Computed values

compound & space group & method & result \\
\hline
rhombohedral RbDySe2 & R-3m & DFT (r2SCAN) & unit cell volume (hexagonal axes, Z = 3) 367.1 Å³ \\
monoclinic BaCa2(AsO4)2 & C2/c & r2SCAN+rVV10 & unit cell volume 701.0 Å³; number of atoms in the cell 52 \\
rock salt lithium bromide & Fm-3m & AM05 & unit cell volume (8 atoms) 166.1 Å³ \\
antifluorite magnesium germanide & Fm-3m & WC & unit cell volume 262.7 Å³; number of atoms in the cell 12; volume per atom 21.89 Å³ \\